Calculated properties

Calculations on tetragonal spinel trimanganese tetraoxide with DFT (LDA) (remark: not the ground state; doubtful: it relaxed to a cell whose proportions differ from the given one's by over 8%) yield a volume of the unit cell (Z = 4) of 266.7 Å³.

With PBE+D3(BJ), we obtain for TaWSe4 in C2/m, #12 a unit-cell volume of 492.8 Å³ and a number of atoms in the cell of 24.

With r2SCAN+rVV10, we obtain for Y10NiSb5 in Pmc2_1, #26 a unit cell volume (Z = 2) of 872.0 Å³.

Calculations on InGa2 in Fd-3m, #227 with r2SCAN+D3(BJ) yield a conventional cell volume (24 atoms) of 491.5 Å³.

Calculations on SiGe in Pmma, #51 with PET-OMat-S (machine-learned potential) yield a unit cell volume (4 atoms) of 87.78 Å³ and a volume per atom of 21.95 Å³.

Calculations on RbGeTe3 in P-1, #2 with r2SCAN+rVV10 yield a volume of the unit cell (10 atoms) of 370.2 Å³.

With r2SCAN+rVV10, we obtain for Nb2Pt2Se5Te3 in P3m1 a unit cell volume of 288.2 Å³ and a number of formula units Z of 1.

Calculations on K4ZnAs2 in R-3m with DFT (r2SCAN) yield a unit cell volume (hexagonal axes, 21 atoms) of 765.0 Å³.

Calculations on ZrTi3Si4 in Pm, #6 with DFT (PBEsol) yield a unit cell volume (8 atoms) of 122.0 Å³.

Calculations on Pb16AuTi15O48 in I4mm, #107 with DFT (r2SCAN) yield a conventional cell volume of 2133 Å³ and a number of formula units Z of 2.

Calculations on RuCo3Si8 in C2/m, #12 with GFN1-xTB (tight binding) yield a unit-cell volume (24 atoms) of 345.2 Å³.

With DFT (PBEsol), we obtain for Ca2Zn3STe4 in R3m, #160 a volume of the conventional unit cell (hexagonal axes) of 924.2 Å³, a number of formula units Z of 3 and a volume per atom of 30.81 Å³.